First-principles data

In5AgSe8 (space group P-42m) | r2SCAN+rVV10 | K_0: 34 GPa
MnInAlS4 (space group I-4) | r2SCAN | K_0: 39 GPa
YScO4 (space group Cm) | r2SCAN | K_0: 172 GPa
ulexite (NaCaB5O6(OH)6·5H2O) | revPBE+D3, Reuss's bound, as under hydrostatic pressure | K_0: 35 GPa